{"formula": "Ir", "xc": "r²SCAN", "volume of the conventional unit cell (4 atoms) [Å³]": 56.80}
{"formula": "Lu2Ni2O7", "sg": "Imma", "xc": "r2SCAN+U", "volume of the unit cell [Å³]": 454.5, "number of formula units Z": 4}
{"formula": "monoclinic Bi2S3O10", "sg": "C2/c", "xc": "HSE", "conventional cell volume (Z = 4) [Å³]": 871.8}
{"formula": "trigonal TeSe2", "sg": "P-3m1", "xc": "rev-vdW-DF2", "unit cell volume [Å³]": 80.85, "number of formula units Z": 1, "volume per atom [Å³]": 26.95}
{"formula": "tetragonal CdSn5O6", "sg": "P4mm", "xc": "PBE+D3(BJ)", "unit-cell volume [Å³]": 211.4, "number of atoms in the cell": 12}
{"formula": "triclinic Na2OHI", "sg": "P-1", "xc": "GGA-PBE", "volume of the conventional unit cell (20 atoms) [Å³]": 537.6}
{"formula": "Mo2RuIr5Al4", "sg": "I4/mmm", "xc": "HSE", "unit cell volume [Å³]": 327.0, "number of formula units Z": 2, "volume per atom [Å³]": 13.62}
{"formula": "tetragonal TeI2", "sg": "P42/mnm", "xc": "DFT-LDA", "unit-cell volume (6 atoms) [Å³]": 269.2}
{"formula": "YScFe2Si2", "sg": "P4/nmm", "xc": "r²SCAN", "volume of the conventional unit cell (12 atoms) [Å³]": 204.8, "volume per atom [Å³]": 17.07}
{"formula": "tetragonal AgPd5S", "sg": "P4/mmm", "xc": "HISS", "unit-cell volume (Z = 1) [Å³]": 107.7}
{"formula": "monoclinic NiTa2P", "sg": "P21/m", "xc": "r²SCAN", "cell volume V [Å³]": 113.8, "number of formula units Z": 2}
{"formula": "L10 CuNi", "xc": "MACE-MPA-0 (machine-learned potential)", "cell volume (2 atoms) [Å³]": 22.93}
{"formula": "monoclinic TcVLa2O6", "sg": "P21/c", "xc": "r²SCAN", "cell volume V (Z = 2) [Å³]": 249.6, "volume per atom [Å³]": 12.48}
{"formula": "cubic PdV3N", "sg": "Pm-3m", "xc": "GGA-PBEsol", "unit-cell volume (Z = 1) [Å³]": 58.97, "volume per atom [Å³]": 11.79}
{"formula": "cubic Al16CoMn6Ho6", "sg": "Fm-3m", "xc": "GGA-PBE", "cell volume V (116 atoms) [Å³]": 1996, "volume per atom [Å³]": 17.21}
{"formula": "Pt5PdCo4Ni2", "sg": "Imm2", "xc": "PET-OMat-S (machine-learned potential)", "unit cell volume [Å³]": 320.5, "number of formula units Z": 2, "volume per atom [Å³]": 13.36}
{"formula": "tetragonal SnCsTe2", "sg": "I4/mcm", "xc": "r²SCAN", "volume of the unit cell [Å³]": 655.1, "number of formula units Z": 4}
{"formula": "monoclinic Sn4Se5S", "sg": "C2/m", "xc": "GGA-PBEsol", "unit cell volume [Å³]": 531.3, "number of formula units Z": 2}
{"formula": "Pd2GaS3", "sg": "Cm", "xc": "GGA-PBEsol", "unit cell volume [Å³]": 445.6, "number of atoms in the cell": 24}
{"formula": "hexagonal Ir6YLuC4", "sg": "P6/mmm", "xc": "RPBE", "unit cell volume (Z = 1) [Å³]": 159.7}
{"formula": "α-GeTe", "xc": "GGA-PBE", "unit cell volume (hexagonal axes, Z = 3) [Å³]": 175.1, "volume per atom [Å³]": 29.18}
{"formula": "B2 YIr", "sg": "Pm-3m", "xc": "RPBE", "unit-cell volume (Z = 1) [Å³]": 41.30}
{"formula": "hexagonal Co3Ti4", "sg": "P63/m", "xc": "SevenNet-0 (machine-learned potential)", "volume of the conventional unit cell [Å³]": 193.5, "number of formula units Z": 2}
{"formula": "cubic InAl3P4", "sg": "P-43m", "xc": "DFT-LDA", "volume of the conventional unit cell [Å³]": 168.9, "number of formula units Z": 1}